First-principles data

Q: What does HSE06 give for Cu on Sn's site in amorphous SnO2 (remark: this method failed its lab check; a learned potential made the glass)?
A: The standard deviation of the thermodynamic transition level ε(0/-1) with respect to the VBM, over sites is 0.27 eV, the standard deviation of the thermodynamic transition level ε(-1/-2) with respect to the VBM, over sites is 0.26 eV and the standard deviation of the thermodynamic transition level ε(0/-2) with respect to the VBM, over sites is 0.15 eV.

Task: estimate the r2SCAN result for VFeP (space group Pnma).
Answer: pressure derivative of the highest mode frequency 3.6 cm-1/GPa, Grüneisen parameter γ_i of the highest-wavenumber mode 1.74, lowest mode Grüneisen constant from 50 cm-1 upwards 0.1 and B 222 GPa

Task: estimate the r²SCAN with HSE06 band edges result for a V_O center in BaGe4O9 (space group P321, no. 150) (6g (0.25, 0.51, 0.33), in the defect's most favourable growth limit) (remark: further charges may be stable; The perfect crystal gains by a distortion that a defect or a carrier set off in another calculation, so it is probably unstable at 0 K, and these numbers are for the undistorted form).
Answer: ΔE_f(q = +2) with the Fermi energy at the VBM -4.67 eV, ΔE_f(q = +1) with the Fermi energy at the VBM -1.66 eV and ΔE_f(q = 0) with the Fermi energy at the VBM 0.80 eV

Q: What does r²SCAN+rVV10 give for a film of ScAlN2(110) [wurtzite (10-10)] on CuAlTe2(110)?
A: The interfacial work of separation is 1.29 J m-2, the shortest interfacial contact distance is 1.82 Å and the dipole potential step across the interface is -1.86 eV.

Task: estimate the r²SCAN+U result for CuTcO4 (space group I-4, no. 82).
Answer: shear modulus 3 GPa and modulus of elasticity 6 GPa

Task: estimate the r2SCAN result for U2Ga3Al (space group P63/mmc).
Answer: ω_p,mid/ω_p,max (principal values) 0.89, α_sol (flat surface) 40 %, daylight transmittance at a film thickness of 10 nm 15.5 %, localized surface plasmon resonance quality factor −ε_1/ε_2 at 555 nm 0.06, reflectance at 555 nm 60 % and absolute reflectance anisotropy between polarizations at 555 nm 0 points

Task: estimate the SG4 result for Mg5ZnTe6 (space group P-31m, no. 162) (+2% strain along the [0001] axis, no transverse cell relaxation).
Answer: lowest zone-center optical phonon frequency (negative if imaginary) 49.80 1/cm

Q: What does r2SCAN give for ZnB4O7 (space group Cmcm)?
A: The K/G is 1.73, the longitudinal sound velocity is 10.2 km s⁻¹, the transverse sound velocity is 5.83 km s⁻¹, the mean sound speed is 6.47 km s⁻¹, the T_Debye is 983 K and the κ_min is 3.2 W m⁻¹ K⁻¹.

Task: estimate the r²SCAN with hybrid band edges result for amorphous ScTaO4 on GaAs (remark: a learned potential made the glass; this method failed its lab check).
Answer: conduction band offset ΔE_c (positive if lower in the semiconductor) 1.449 eV and valence band offset ΔE_v (positive if lower in the insulator) 3.064 eV

Q: What does r²SCAN+rVV10 give for C14H6CaCuN2O8 (space group P21/c)?
A: The m_h* (∥ b) is 9.3 mₑ and the hole effective mass at 13 degrees from the crystallographic a direction is 32 mₑ.

Q: What does r2SCAN give for KNa2CuH4 (space group I-4, no. 82)?
A: The electron effective mass m_n* (density of states) is 1.3 mₑ, the N_C (300 K) is 3.9e+19 cm⁻³, the spacing of the two lowest CBs is 1.40 eV, the hole effective mass is 1.5 mₑ, the density-of-states mass m_d* for holes is 2.8 mₑ and the effective density of states in the valence band at 300 K is 1.1e+20 cm⁻³.

Q: What does r2SCAN give for Ti5Sn4 (space group P63/mcm)?
A: The net spin magnetic moment including spin–orbit interaction is 0.83 μB per formula unit.

Q: What does r²SCAN+rVV10 give for a film of CuBr(110) on Ge(110)?
A: The interfacial work of separation is 1.00 J m-2, the shortest interfacial contact distance is 2.28 Å and the potential energy step across the interfacial dipole layer is 0.01 eV.

Q: What does HSE12s give for ScAgZn2 (space group Fm-3m, no. 225)?
A: The N(E) within ~0.2 eV of E_F is 0.298 states/eV per atom and the Fermi velocity averaged over the Fermi surface is 7.313 10⁵ m/s.

Task: estimate the r²SCAN+rVV10 result for BiCuSe2(0001) (space group P-3m1, no. 164).
Answer: surface IP 5.18 eV

Q: What does r2SCAN give for TiRhAs (space group F-43m, no. 216)?
A: The Fröhlich polaron constant α of conduction electrons is 0.283, the e⁻ polaron binding energy is 11 meV, the electron polaron mass is 0.66 mₑ, the Fröhlich electron-phonon coupling parameter for holes is 0.328, the polaron binding energy for holes is 12 meV and the polaron-renormalised hole mass is 0.87 mₑ.